Simulation summary

CrGaBr₂F [P4/mmm, no. 123], treated as non-magnetic by RPA@r²SCAN (remark: doubtful: it includes the strain energy of another functional's geometry) → energy relative to the ferromagnetic start 2064 meV per Cr atom